Calculated properties

Q: What does r²SCAN with spin–orbit coupling give for electrons in BaMg2Hf2O7 [I4/mmm]?
A: The maximum PF/τ at 300 K is 8.6 ×10¹⁰ W/(m K² s), the maximum PF/τ at 600 K is 22 ×10¹⁰ W/(m K² s) and the maximum PF/τ at 900 K is 45 ×10¹⁰ W/(m K² s).

Q: What does r²SCAN+rVV10 give for Na2PuAgSb2 [Pmc21]?
A: The shortest Ag–Sb bond length is 2.79 Å, the shortest Na–Sb bond length is 3.03 Å and the shortest Pu–Sb bond length is 3.11 Å.

Task: estimate the r²SCAN with spin–orbit coupling result for Sr2Cr2OSe2F2 [I4/mmm].
Answer: magnetic anisotropy energy density 0.27 MJ/m³ and anisotropy energy E_ani 0.13 meV per magnetic atom

Task: estimate the DFT (PBEsol) result for Nb3Hf3GeSi2 [P-62m].
Answer: heat of formation -0.53 eV/atom

Q: What does r2SCAN meta-GGA give for CoNi2 [Immm]?
A: The phonon contribution to the Helmholtz free energy (T = 50 K) is 39 meV per atom, the phonon contribution to the Helmholtz free energy (T = 100 K) is 37 meV per atom, the phonon contribution to the Helmholtz free energy (T = 200 K) is 25 meV per atom, the phonon contribution to the Helmholtz free energy (T = 298 K) is 2 meV per atom, the phonon contribution to the Helmholtz free energy (T = 600 K) is -110 meV per atom and the phonon contribution to the Helmholtz free energy (T = 1000 K) is -317 meV per atom.

Task: estimate the r2SCAN meta-GGA result for X2-LSO.
Answer: κ_L along the highest-κ direction at 300 K (r2SCAN, BTE) 3.71 W m-1 K-1

Task: estimate the r²SCAN+rVV10 result for KAgC2 (110) [P4/mmm] (film 6.0 angstroms in thickness).
Answer: surface EA 2.29 eV

Task: estimate the r²SCAN with HSE06 band edges result for Si on Be's site in BaBe2Si2O7 [Pmn21] (remark: further charges may be stable).
Answer: zero-phonon line (ZPL) for hole capture at q = 0 4.74 eV, lattice reorganization energy λ (h⁺ capture, initial q = 0) 2.98 eV, ⟨ħω⟩ (h⁺ capture, initial q = 0) 52 meV, Huang–Rhys factor (lower bound) for hole capture in the 0 charge state 56.8, classical hole capture barrier (q = 0) 0.26 eV and PL peak position for radiative hole capture by the 0 charge state 1.77 eV

Q: What does r²SCAN+rVV10 give for PtGe2Te2S2 [C2/m] (at 300 kelvin)?
A: The intragrain lattice thermal conductivity along a for a grain size of 100 nm is 6.3 W m-1 K-1, the lattice thermal conductivity along the b axis within a single 100 nm grain is 9.8 W m-1 K-1 and the intragranular κ_lat along the c axis (grain size 100 nm) is 2.0 W m-1 K-1.

Task: estimate the r2SCAN meta-GGA result for BaHfOS2 [P4/mmm].
Answer: elastic constant C11 186 GPa, elastic constant C12 35.6 GPa, elastic constant C13 47.1 GPa, elastic constant C33 294 GPa, elastic constant C44 58.8 GPa and elastic constant C66 40.5 GPa

Task: estimate the r²SCAN+U result for lithium iron(III) pyrophosphate [P21].
Answer: mean atomic spin moment of iron including its induced spin density 5 Bohr magnetons

Task: estimate the r2SCAN meta-GGA result for WMnRuAl [F-43m].
Answer: bulk elastic modulus 272 GPa

Task: estimate the r2SCAN meta-GGA result for Zr3TiNb3N8 [R-3m].
Answer: Im ε_inter at ħω = 3 eV 6.2 and Im ε_inter at ħω = 5 eV 5.8

Q: What does r2SCAN meta-GGA give for Hf2Co [C2/m]?
A: The unscreened plasma energy of the conduction electrons is 3.12 eV, the lowest principal unscreened plasma frequency is 2.31 eV, the lowest plasmon frequency is 16.87 eV, the solar absorptance α_s (opaque) is 41 %, the luminous transmittance of a 10 nm thick film is 19 % and the spectral width of the indefinite-permittivity range is 0.00 eV.

Q: What does r2SCAN meta-GGA give for HfMnAl2 [Cmcm]?
A: The shortest Mn–Al bond length is 2.52 Å and the shortest Hf–Mn bond length is 2.77 Å.

Q: What does r²SCAN+rVV10 give for a Be(0001) coating on KCl(110) (rock salt structure) (remark: this method failed a lab check: a work of adhesion's change between two substrates)?
A: The work of separation W_sep is 0.31 J m-2, the min(W_sep, 2γ_metal) is 0.31 J m-2 and the wetting angle is 148 degrees.

Q: What does r²SCAN+rVV10 give for a VB(111) [Cmcm]/AlInN2(110) [Pmc21] [wurtzite (10-10)] junction?
A: The closest atomic contact across the interface is 1.59 Å and the dipole-induced potential shift at the interface is 1.05 eV.

Task: estimate the DFT (PBEsol) result for Ga6NSbP2As2 [Pm].
Answer: heat of formation -0.19 eV/atom

Q: What does r²SCAN+rVV10 give for Na2NpGeTe4 [P2/m]?
A: The heat of formation is -0.86 eV/atom.

Q: What does r²SCAN+rVV10 with HSE06 band edges give for P-4m2 Ga2AsP(100) [zincblende (110)] on P4/nmm SrTiN2(001), fit 2?
A: The valence band offset E_v(Ga2AsP) − E_v(SrTiN2) is 0.336 eV and the conduction band offset E_c(Ga2AsP) − E_c(SrTiN2) is 0.179 eV.

Task: estimate the r²SCAN with HSE06 band edges result for the point defect F(O) in Ti3GeO8 [C222] (8l Wyckoff site, x = 0.25, y = 0.46, z = 0.75) (remark: further charges may be stable).
Answer: zero-phonon line (ZPL) for hole capture at q = 0 3.68 eV, lattice reorganization energy λ (h⁺ capture, initial q = 0) 0.68 eV, ⟨ħω⟩ (h⁺ capture, initial q = 0) 90 meV, Huang–Rhys factor (lower bound) for hole capture in the 0 charge state 7.6, classical hole capture barrier (q = 0) 3.32 eV and PL peak position for radiative hole capture by the 0 charge state 3.00 eV

Task: estimate the r2SCAN meta-GGA result for NaTl3Cu4Te2O12 [C2/m] (at 300 kelvin).
Answer: κ_ph 0.83 W m-1 K-1, isotopically pure lattice thermal conductivity 0.83 W m-1 K-1, lattice thermal conductivity κ_L for 100 nm grains 0.82 W m-1 K-1, lattice heat diffusivity 0.35 mm²/s, heat capacity at constant volume (C_v) 2.38 MJ/(m³ K) and anharmonic phonon line width in % of frequency (heat-capacity-weighted average) 6.7

Q: What does r2SCAN meta-GGA give for CaMn2GaSiTe6 [P31c]?
A: The net magnetization is 0.82 μ_B/atom.

Q: What does r²SCAN+rVV10 give for NaEu2Te3 [C2/c]?
A: The ħω_p is 0.89 eV, the rms electron group velocity at E_F is 1.02 ×10⁵ m/s, the λ × ρ_0 is 75.3 ×10⁻¹⁶ Ω m², the lowest plasma frequency ω_p is 0.74 eV, the largest principal plasma frequency is 1.02 eV and the figure of merit ρλ along the optimal transport axis is 59.7 ×10⁻¹⁶ Ω m².